Computed values

| Compound | Symmetry | Functional | Remark | Cs-site bond distance averaged over the first neighbor shell [Å] |
|---|---|---|---|---|
| Cs2KPdCl5F | Cm | r²SCAN | doubtful: two programs disagree under PBEsol | 3.375 |